{"compound": "thallium mercury vanadium chloride (TlHgVCl₄)", "space_group": "P2₁/m", "method": "r2SCAN+U+rVV10", "net moment [μB/atom]": 0.3}
{"compound": "Co₂PtPd intermetallic", "space_group": "P4/mmm", "system": "+1% strain along the [001] axis, no transverse cell relaxation", "method": "DFT (PBEsol)", "mean distance to the nearest neighbour [Å]": 2.625, "shortest distance from Co to its first shell of neighbours [Å]": 2.622, "longest distance from Co to its first shell of neighbours [Å]": 2.645}
{"compound": "CdGeGa2O5", "space_group": "P3m1", "method": "revM11", "calculated smallest direct gap [eV]": 7.314}
{"compound": "calcium nickel gallium germanide (Ca₂Ni₄GaGe₃)", "space_group": "P4̄m2", "method": "r2SCAN meta-GGA", "interband ε2 (3 eV)": 6.8, "interband ε2 (5 eV)": 7.4}